DFT results

When a (10-10)-oriented hexagonal SrAu5 surface (P6/mmm) (outermost layer Au, subsurface 2 Au) is calculated with DFT-r2SCAN, the work function φ is 4.80 eV.

When Na3CrPu2Te6 (C2/m) is calculated with r2SCAN+rVV10, the atomic volume is 30.4 A^3/atom.

When cubic NiRh2Te4 (Fd-3m) is calculated with DFT-r2SCAN, the abs. cross section per particle volume (small sphere in water, 400–700 nm) is 16 μm²/μm³ and the abs. cross section per particle volume (small sphere in water, 700–1350 nm) is 5.7 μm²/μm³.

When the (301) surface of VSI (Pnma) is calculated with r2SCAN+rVV10, the E_surf is 0.29 J/m².

We ran r2SCAN with HSE06 band edges on a S self-interstitial in orthorhombic Cu3SbS4 (Pmn2_1) (in the growth that favours it most) (remark: further charges may be stable) and found that its ΔE_f(q = 0) with the Fermi energy at the VBM is 1.48 eV.

We ran r2SCAN shifted to the HSE06 gap with spin–orbit coupling on rhombohedral potassium hexafluoroiodate (R-3) and found that its direct-transition absorption onset at α = 1 × 10⁴ cm⁻¹ is 4.76 eV, its computed offset of the absorption onset above the band gap is 0.02 eV, its direct-transition absorption onset at α = 10 × 10⁴ cm⁻¹ is 4.76 eV, its direct absorption coefficient at 589 nm is 0.00 per μm and its limiting efficiency of a 0.5-micrometre-thick solar cell based on the direct absorption spectrum is 0.0 %.

We ran DFT-r2SCAN on trigonal ZrMoSiC3 (P3m1) (on the lattice of TiMoSiC3) and found that its nearest-neighbor distance averaged over all atoms is 1.938 Å and its mean distance between the zirconium site and the 4 closest atoms is 2.100 Å.

When L12 MgAg3 (Pm-3m) is calculated with DFT-r2SCAN, the pressure coefficient of the highest-frequency mode is 4.9 cm-1/GPa, the Grüneisen parameter of the highest-frequency mode is 1.98, the minimum phonon Gruneisen parameter with a low-frequency cutoff of 50 cm-1 is 1.98 and the modulus of volume elasticity is 88 GPa.

When S in place of Si at the interface of SiO2 on Si(110), graded model (1.59×10¹⁴ per cm²) is calculated with DFT-r2SCAN (remark: another sort of site lies lower; energies inside the oxide are probably several eV too high; a lone dopant may differ; an idealized interface; this method failed its lab check), the substitutional impurity energy in the bulk of the silicon, referenced to the principal interfacial site is 1.27 eV, the energy of an interstitial in bulk Si relative to the main interface site is 1.15 eV, the E(Si site, 5th atomic layer of Si) − E(main interface site) is 1.28 eV, the E_rel (substitutional, Si atomic layer 2, main interface site = 0) is 0.69 eV, the energy with respect to the main interfacial site when replacing Si in the first atomic layer of silicon is 0.00 eV and the energy difference between the Si-substitutional interface site and the main interface site (former minus latter) is 0.32 eV.

When P on S's site in I-Cu2WS4 (I-42m) (in the growth that favours it most) is calculated with r2SCAN+rVV10 with HSE06 band edges, the ΔE_f(q = +1) with the Fermi energy at the VBM is 1.98 eV, the ΔE_f(q = 0) with the Fermi energy at the VBM is 2.24 eV and the ΔE_f(q = -1) with the Fermi energy at the VBM is 3.46 eV.

We ran DFT-r2SCAN on tetragonal La2Cu4Zn3In (P-4m2) and found that its abs. cross section per particle volume (small sphere in water, 400–700 nm) is 27 μm²/μm³ and its abs. cross section per particle volume (small sphere in water, 700–1350 nm) is 4.0 μm²/μm³.

We ran DFT-HSE06 on triclinic AgAu3O6 (P1) and found that its computed band-gap energy is 1.88 eV.

When a vacant Ta site in monoclinic Tl3Cu3Ta2S8 (C2) (in the growth that favours it most) is calculated with r2SCAN+rVV10 with HSE06 band edges (remark: further charges may be stable), the ΔE_f(q = +3) with the Fermi energy at the VBM is 0.94 eV, the ΔE_f(q = +1) with the Fermi energy at the VBM is 0.73 eV, the ΔE_f(q = 0) with the Fermi energy at the VBM is 1.33 eV, the ΔE_f(q = -1) with the Fermi energy at the VBM is 2.43 eV, the ΔE_f(q = -2) with the Fermi energy at the VBM is 4.01 eV and the ΔE_f(q = -3) with the Fermi energy at the VBM is 5.43 eV.

When triclinic FeTiF6 (P-1) is calculated with r2SCAN+U, the constant-volume specific heat capacity at 298 K is 0.759 J g⁻¹ K⁻¹.

We ran rVV10 on monoclinic In2Sb2TeS3Se2 (Pm) (remark: doubtful) and found that its CBM effective mass is 0.28 m₀.

When tetragonal YLi2Ga2 (I4/mmm) is calculated with DFT-r2SCAN, the formation enthalpy is -0.35 eV per atom.